BaNiSi₂ in Pmmn, #59 was studied in r²SCAN, where its energy above hull equals 0.0 meV/atom, its cohesive energy equals 4.58 eV/atom, its states at Fermi level equals 0.40 per eV per atom, its unenhanced Sommerfeld coefficient equals 3.76 mJ/(mol K²) and its density equals 5.06 g/cm³.
Within PBEsol+DMFT, CoNi₂Al₂ in R3̄m, #166 is found to have an electronic heat capacity coefficient γ of 14.690 mJ/(mol K²).
Sr2VO4 in I4/mmm was studied in r²SCAN, quasi-harmonic to first order, at constant pressure, with the electrons' part, if any, where its heat capacity at constant pressure at 300 K by r2SCAN equals 149.8 J/(mol K).
VPdB in Cmcm was studied in r²SCAN, where its energy above hull equals 74 meV/atom, its cohesive energy equals 5.55 eV/atom, its states at Fermi level equals 0.66 per eV per atom, its unenhanced Sommerfeld coefficient equals 4.71 mJ/(mol K²) and its density equals 8.43 g/cm³.
Within r²SCAN, ZnAs in Cm, #8 is found to have an energy above hull of 70 meV/atom, a cohesive energy of 2.32 eV/atom, a states at Fermi level of 0.09 per eV per atom, an unenhanced Sommerfeld coefficient of 0.42 mJ/(mol K²) and a density of 5.65 g/cm³.
Ba₂BiAs₂ in Immm, #71 was studied in r²SCAN+rVV10, where its energy above hull equals 27 meV/atom, its cohesive energy equals 3.69 eV/atom, its states at Fermi level equals 0.36 per eV per atom, its unenhanced Sommerfeld coefficient equals 4.25 mJ/(mol K²), its density equals 6.69 g/cm³ and its formation energy with spin-orbit coupling equals -1.073 eV/atom.
Hf₆RuAs₂ in P6̄2m, #189 was studied in r²SCAN, where its energy above hull equals 86 meV/atom, its cohesive energy equals 6.31 eV/atom, its states at Fermi level equals 0.73 per eV per atom, its unenhanced Sommerfeld coefficient equals 15.57 mJ/(mol K²), its density equals 12.69 g/cm³ and its formation energy with spin-orbit coupling equals -0.730 eV/atom.
Y₂HfO₅ in Pnma, #62 was studied in r²SCAN, where its isochoric heat capacity (50 K) equals 23.2 J/(mol K), its isochoric heat capacity (100 K) equals 68.0 J/(mol K), its isochoric heat capacity (200 K) equals 128.0 J/(mol K), its isochoric heat capacity (298 K) equals 157.6 J/(mol K), its isochoric heat capacity (600 K) equals 186.4 J/(mol K) and its isochoric heat capacity (1000 K) equals 194.4 J/(mol K).